We ran DFT-PBEsol on SrPbSe2 (strontium lead selenide) (space group P4/mmm, No. 123) (remark: doubtful) and found that its mixing energy relative to SrSe and PbSe in the Fm-3m structure is 0.478 meV per atom.